Simulation summary

AgInSe2 (110)/InAs (110) junction by r2SCAN+rVV10 with HSE06 band edges -> valence offset (film less substrate) -0.459 eV, conduction offset (film less substrate) 0.133 eV